Simulation summary

According to r²SCAN, the (011) surface of HfZr2NiRh2Al3 (space group Amm2) (ending in Rh over Zr) has a work function φ of 3.9 eV.

According to r²SCAN, Ag3In (space group I4/mmm) has an unscreened free-carrier plasma energy ħω_p of 7.94 eV, a lowest principal unscreened plasma frequency of 7.63 eV, a quasi-static Q_LSPR (−ε_1/ε_2) at 633 nm of 1.9, a solar energy absorption of an opaque layer of 16 %, a luminous transmittance of a 10 nm thick film of 35 % and a spectral extent of optical hyperbolicity of 0.00 eV.

At the r²SCAN level, Cu11Mg4O15 (space group Pm) shows an elastic tensor component C44 of 60.4 GPa, an elastic tensor component C55 of 36.9 GPa, an elastic tensor component C66 of 95.3 GPa, an elastic tensor component C15 of 7.7 GPa, an elastic tensor component C25 of 4.5 GPa and an elastic tensor component C35 of 4.4 GPa.

At the r²SCAN level, Ba2(BO3)Br (space group P-3m1) (300 K) shows a median group velocity of heat-carrying phonons along the direction of lowest thermal conductivity of 1.0 km s⁻¹ and a median τ of heat-carrying phonons along the direction of lowest κ of 12 ps.

According to SCAN, TiRuO4 (space group Cmmm) has a density of 5.61 g/cm³.

According to r2SCAN+rVV10, InSb-I (600 K) has a cubic anharmonicity of the forces at classical thermal amplitudes as a percentage of the harmonic term of 28, a 100 × τ_4ph⁻¹/τ_total⁻¹ for heat-carrying modes of 38 and a percentage contribution of tunneling to thermal conductivity of 1.

At the r2SCAN+rVV10 level, Al2Te3 (space group Cc) shows a density of 4.57 g/cm³, an energy relative to competing phases of -19 meV/atom and a cohesive energy per atom of 3.53 eV/atom. In experiments on Al2Te3 (phase not stated), the density is 4.5 g/cm³ (300 K) and the cohesive energy is 3.36 eV per atom (heats of formation).

According to r²SCAN, Cs3Li2Cl5 (space group Imm2) (on the lattice of Cs3Li2Br5) has an ε_∞ (isotropic average) of 2.395 and a direction-averaged n(0) of 1.548.

At the r²SCAN level, Fr2NaCaF6 (space group Fm-3m) shows a magnetization of 0.062 T and a spin polarization P at the Fermi energy of -100 %.

According to r²SCAN, Au2Ga2SeS3 (space group C2) (remark: has imaginary modes) has a lowest phonon frequency ω_min (imaginary shown as negative) of -12 cm^-1, a highest lattice vibrational frequency of 387 cm^-1 and a maximum ω_LO(Γ) of 384 cm^-1.

According to r²SCAN, Cu3Ag (space group C2/m) has an interband contribution to ε_2 at 0.5 eV of 24, an interband contribution to ε_2 at 0.75 eV of 5.5, an interband contribution to ε_2 at 1 eV of 2.2, an interband contribution to ε_2 at 1.25 eV of 1.0, an interband contribution to ε_2 at 1.5 eV of 0.60 and an interband contribution to ε_2 at 2 eV of 5.6.

At the r2SCAN+U level, Cu2O(SeO3) (space group P213) (temperature: 300) shows a r2SCAN+U BTE 4ph share of heat-carrying phonon scattering at room temperature of 34.0 % and a thermal-conductivity-weighted median phonon mean free path Λ_50 at room temperature (Boltzmann transport, r2SCAN with Hubbard U) of 5.9 nm.

At the r²SCAN level, TlLuNb6Cl18 (space group R3) shows a distance between the nearest niobium and chlorine atoms of 2.45 Å, a distance between the nearest lutetium and chlorine atoms of 2.58 Å and a distance between the nearest thallium and chlorine atoms of 3.45 Å.

According to r2SCAN+rVV10, Y5Ge3N (space group P6_3/mcm) has a net spin moment of 0.0 μB/atom.

According to r2SCAN+U, NaNiScF6 (space group P-31c) has a net spin moment of 0.2 μB/atom.

At the r2SCAN+rVV10 level, La4Bi2SbN2 (space group C2/m) shows a shear modulus of 24.6 GPa, an elastic modulus of 63.6 GPa, a Poisson's ratio of 0.29, a density of 7.20 g/cm³, a bulk modulus −V(∂P/∂V) of 50.2 GPa and a universal elastic anisotropy index of 0.48.